{"compound": "Nb3Fe8Cu intermetallic", "space_group": "R3m", "method": "DFT-r2SCAN", "bulk modulus K [GPa]": 156}
{"compound": "InSnF5 (indium tin fluoride)", "space_group": "P2/c", "method": "DFT-r2SCAN", "bulk modulus K [GPa]": 25}
{"compound": "NbIr2Co", "space_group": "Amm2", "method": "MACE-MPA-0 (machine-learned potential)", "bulk modulus K [GPa]": 295}
{"compound": "Rb3CaY3Te7 (rubidium calcium yttrium telluride)", "space_group": "R3m", "method": "r²SCAN+rVV10", "bulk modulus K [GPa]": 32}
{"compound": "bismuth zinc oxyborate", "space_group": "Pba2", "method": "HSE06+D3", "bulk modulus K [GPa]": 111}
{"compound": "Ti3Fe2In intermetallic", "space_group": "P4/mmm", "method": "DFT-r2SCAN", "bulk modulus K [GPa]": 113}
{"compound": "K2TlCl3 (potassium thallium chloride)", "space_group": "Immm", "method": "DFT-r2SCAN", "bulk modulus K [GPa]": 20}
{"compound": "trigallium heptachloride", "space_group": "Pna21", "method": "r²SCAN+rVV10", "bulk modulus K [GPa]": 12}
{"compound": "Au4InSn5 intermetallic", "space_group": "Immm", "method": "DFT-r2SCAN", "bulk modulus K [GPa]": 66}
{"compound": "MgIr2Si2", "space_group": "P4/nmm", "method": "DFT-r2SCAN", "bulk modulus K [GPa]": 182}
{"compound": "HgGeTe", "space_group": "P3m1", "method": "r²SCAN+rVV10", "bulk modulus K [GPa]": 24}
{"compound": "M'-YTaO4", "space_group": "P2/c", "method": "r²SCAN+rVV10", "bulk modulus K [GPa]": 164}
{"compound": "LaYMgGa intermetallic", "space_group": "F-43m", "method": "DFT-r2SCAN", "bulk modulus K [GPa]": 50}
{"compound": "RhIrSe3 (rhodium iridium selenide)", "space_group": "R32", "method": "r²SCAN+rVV10", "bulk modulus K [GPa]": 144}
{"compound": "La3MgAl2", "space_group": "P-3m1", "method": "DFT-r2SCAN", "bulk modulus K [GPa]": 44}
{"compound": "MgTiN2 (magnesium titanium nitride)", "space_group": "Pnma", "method": "DFT-r2SCAN", "bulk modulus K [GPa]": 174}
{"compound": "SrCu2Al intermetallic", "space_group": "P63/mmc", "method": "DFT-PBEsol", "bulk modulus K [GPa]": 58}
{"compound": "V4Mo3Ru intermetallic", "space_group": "P4/mmm", "method": "PET-OMat-S (machine-learned potential)", "bulk modulus K [GPa]": 224}
{"compound": "NiTi7O16", "space_group": "P21/m", "method": "DFT-r2SCAN", "bulk modulus K [GPa]": 193}
{"compound": "CaHgI2", "space_group": "R-3m", "method": "WC", "remark": "doubtful: it relaxed to a cell whose proportions differ from the given one's by over 8%", "bulk modulus K [GPa]": 10}
{"compound": "Sr2CoTeO6", "space_group": "P21/c", "method": "r²SCAN+U", "bulk modulus K [GPa]": 139}
{"compound": "Y3TiN4 (yttrium titanium nitride)", "space_group": "Cmmm", "method": "DFT-r2SCAN", "bulk modulus K [GPa]": 190}
{"compound": "Zr3TiFe4H4", "space_group": "Fmm2", "method": "DFT-PBEsol", "bulk modulus K [GPa]": 159}
{"compound": "NbRuIrCo intermetallic", "space_group": "Pmmm", "method": "DFT-PBEsol", "bulk modulus K [GPa]": 299}
{"compound": "Ba2Pd5Ga4", "space_group": "Fmmm", "method": "DFT-r2SCAN", "bulk modulus K [GPa]": 78}
{"compound": "RbK3Cu4O4 (rubidium potassium copper oxide)", "space_group": "Imm2", "method": "MACE-MPA-0 (machine-learned potential)", "bulk modulus K [GPa]": 27}
{"compound": "BaZn2MgSi2O8", "space_group": "P-3", "method": "DFT-PBEsol", "bulk modulus K [GPa]": 122}
{"compound": "Hf2ZnN (hafnium zinc nitride)", "space_group": "Cmcm", "method": "PET-OMat-S (machine-learned potential)", "bulk modulus K [GPa]": 151}
{"compound": "PrCrB4 (praseodymium chromium boride)", "space_group": "Pbam", "method": "DFT-r2SCAN", "bulk modulus K [GPa]": 187}
{"compound": "AgAlCl3Br", "space_group": "P1", "method": "DFT (LDA)", "bulk modulus K [GPa]": 16}
{"compound": "MnCoB3", "space_group": "Cmcm", "method": "DFT-r2SCAN", "bulk modulus K [GPa]": 247}
{"compound": "Nb6FeSn intermetallic", "space_group": "Pm-3", "method": "DFT-r2SCAN", "bulk modulus K [GPa]": 171}